r2SCAN+U run on Ce3CI5 in P-1, No. 2 finished: unit cell volume (Z = 2) = 688.9 Å³, volume per atom = 38.27 Å³
DFT (PBEsol) run on AgFeBr2I2 in C2 finished: cell volume V = 407.8 Å³, number of atoms in the cell = 12